First-principles data

## Ca5V3O14 [P63/m]
r2SCAN meta-GGA results
saturation magnetization: 0.040 T
degree of spin polarisation at the Fermi energy: -100 %

## Tl2MnAuBr6 [P1]
r2SCAN+U+rVV10 results
saturation magnetization: 0.16 T

## MoYO3 [Pnma]
r2SCAN+U results
saturation magnetization: 0.00 T
min(E_non-FM) − E_FM: -59 meV per magnetic atom

## Y2C [Fd-3m]
r2SCAN meta-GGA results
saturation magnetization: 0.080 T
degree of spin polarisation at the Fermi energy: 13 %

## Pu2Na3SbSe6 [C2/m]
r2SCAN+rVV10 results
saturation magnetization: 0.37 T

## Ti5Mn7 [P-3m1]
r2SCAN meta-GGA results
saturation magnetization: 0.51 T
degree of spin polarisation at the Fermi energy: 6 %

## Zn3CaRb2F12 [R-3m]
r2SCAN meta-GGA results
saturation magnetization: 0.084 T
degree of spin polarisation at the Fermi energy: -100 %

## Fe4Ru8GaSi3 [R-3m]
r2SCAN meta-GGA results
saturation magnetization: 0.88 T
degree of spin polarisation at the Fermi energy: 78 %